WC-type ZrTe; WC; unit cell volume: 47.65 Å³; number of formula units Z: 1
orthorhombic Co5NiPt2 (space group Amm2); PBEsol; unit cell volume (16 atoms): 187.5 Å³
V2W2BC3 (space group Cm); r2SCAN; unit cell volume (16 atoms): 152.9 Å³
tetragonal Hg5Sn3 (space group P4/mmm); PET-OMat-S (machine-learned potential); unit cell volume: 210.3 Å³; number of formula units Z: 1
tetragonal LaCuOTe (space group P4/nmm); HSE06; unit cell volume (Z = 2): 164.4 Å³
BaSrTi2O6 (space group Fm-3m); optB86b-vdW; unit cell volume: 494.4 Å³; number of atoms in the cell: 40
cubic CuPtAgAl (space group F-43m); PET-OMat-S (machine-learned potential); unit cell volume (Z = 4): 240.0 Å³; volume per atom: 15.00 Å³
rhombohedral Mg3Pb4S7 (space group R-3m); PBEsol; unit cell volume (hexagonal axes): 927.3 Å³; number of formula units Z: 3
HfNb5C6 (space group C2/m); PBEsol; unit cell volume (Z = 2): 268.6 Å³
cubic BaHg (space group Pm-3m); r2SCAN; unit cell volume (2 atoms): 73.03 Å³
trigonal Sn2Bi2Te5 (space group P-3m1); r²SCAN+rVV10; unit cell volume: 302.3 Å³; number of atoms in the cell: 9; volume per atom: 33.59 Å³
orthorhombic Pt4Zn2InGa (space group Amm2); r2SCAN; unit cell volume: 486.2 Å³; number of formula units Z: 4
monoclinic Ni2CoSe6 (space group C2/m); r²SCAN+rVV10; unit cell volume (Z = 2): 344.9 Å³
SeO3 (space group R-3c); PBEsol; unit cell volume (hexagonal axes, 24 atoms): 233.8 Å³
HgCd7Zn8Se8S8 (space group P1); r2SCAN; unit cell volume: 766.7 Å³; number of formula units Z: 1; volume per atom: 23.96 Å³
orthorhombic Pd3Pt3Cu2 (space group Immm); r2SCAN; unit cell volume: 227.3 Å³; number of formula units Z: 2
monoclinic Sn4HfGe3N8 (space group Pm); optB88-vdW; unit cell volume (Z = 1): 246.4 Å³
Sr3O2Se (space group I4/mmm); PBEsol; unit cell volume (Z = 2): 264.4 Å³
orthorhombic HfZn5 (space group Cmmm); r2SCAN; unit cell volume (12 atoms): 184.3 Å³
monoclinic Cu5Mn4F18 (space group P2_1/c); r2SCAN; unit cell volume: 652.9 Å³; number of atoms in the cell: 54
Sc7AlN8 (space group C2/m); MACE-MPA-0 (machine-learned potential); unit cell volume: 356.9 Å³; number of atoms in the cell: 32
Mg4Rh2GeSi (space group P-6m2); r2SCAN; unit cell volume: 136.0 Å³; number of atoms in the cell: 8; volume per atom: 17.00 Å³
monoclinic Li5InO4 (space group P2/m); MS-PBEl; unit cell volume (10 atoms): 93.25 Å³
tetragonal InGa2SbN4 (space group P-42m); PBE; unit cell volume (8 atoms): 116.2 Å³; volume per atom: 14.53 Å³
BiMgO2Br (space group P4mm); optB86b-vdW; unit cell volume: 96.25 Å³; number of atoms in the cell: 5
monoclinic Sr4Pt2Zn3 (space group C2/m); r2SCAN; unit cell volume (18 atoms): 490.7 Å³
tetragonal HfMoN (space group P4/nmm); PBEsol; unit cell volume (6 atoms): 77.45 Å³
TiCuAl6 (space group P4/mmm); PBEsol; unit cell volume (8 atoms): 120.9 Å³; volume per atom: 15.12 Å³
hexagonal InS (space group P6_3/mmc); r²SCAN+rVV10; unit cell volume: 210.2 Å³; number of atoms in the cell: 8
rhombohedral AuInSn (space group R3m); r2SCAN; unit cell volume (hexagonal axes): 219.6 Å³; number of formula units Z: 3; volume per atom: 24.39 Å³
CaO2 (space group I4/mmm); r2SCAN; unit cell volume: 71.94 Å³; number of formula units Z: 2
orthorhombic CaPbTi2O6 (space group Amm2); PBEsol+U (remark: doubtful: it relaxed to a cell whose proportions differ from the given one's by over 8%); unit cell volume (Z = 2): 245.4 Å³